First-principles data

Within r²SCAN, FrFeSn2O6 [P-1] is found to have a unit cell volume of 373.4 Å³, a number of atoms in the cell of 20 and a volume per atom of 18.67 Å³.

Ba2LaIn4B4N4 [Fmm2] was studied in r²SCAN, where its unit cell volume equals 1255 Å³ and its number of atoms in the cell equals 60.

Within r²SCAN, Cu2InAlTe4 [I-4] is found to have a unit cell volume of 461.1 Å³ and a number of formula units Z of 2.

LaInTeSe [Pm] was studied in PET-MAD-S 1.6 (machine-learned potential), where its unit cell volume equals 355.2 Å³ and its number of formula units Z equals 3.

Within PBE+D3(BJ), TiNbI8 [C2] is found to have a unit cell volume (20 atoms) of 721.2 Å³.

Within r2SCAN+U+rVV10, RbMgCrCl6 [P312] is found to have a unit cell volume of 248.6 Å³, a number of formula units Z of 1 and a volume per atom of 27.62 Å³.

LaN [Cmcm] was studied in r²SCAN, where its unit cell volume equals 157.8 Å³ and its number of formula units Z equals 4.

Sr5Mg6Hg4P10 [C2/m] was studied in r²SCAN, where its unit cell volume equals 1178 Å³ and its number of atoms in the cell equals 50.

Mg2CdZn2Te5 [I-4m2] was studied in PBEsol, where its unit cell volume equals 625.3 Å³, its number of atoms in the cell equals 20 and its volume per atom equals 31.27 Å³.

Within r²SCAN, Li2TiF6 [P-31m] is found to have a unit cell volume (9 atoms) of 90.44 Å³.

luzonite Ga3AlAs4 [P-43m] was studied in PBE, where its unit cell volume equals 191.3 Å³ and its number of formula units Z equals 1.

Within r2SCAN+rVV10, ZnBe3MnS5 [P3m1] is found to have a unit cell volume of 330.2 Å³ and a number of formula units Z of 2.

SnCd2Se3 [I4/mmm] was studied in PET-OMAD-S (machine-learned potential), where its unit cell volume (12 atoms) equals 282.8 Å³.

Within PBEsol, Ti5Ge [Cmmm] is found to have a unit cell volume of 191.0 Å³, a number of formula units Z of 2 and a volume per atom of 15.92 Å³.

Within r²SCAN, Al2NP [Pmn2_1] is found to have a unit cell volume (Z = 2) of 116.9 Å³ and a volume per atom of 14.62 Å³.

Ca2MgCo2 [Immm] was studied in BEEF-vdW, where its unit cell volume (10 atoms) equals 213.1 Å³ and its volume per atom equals 21.31 Å³.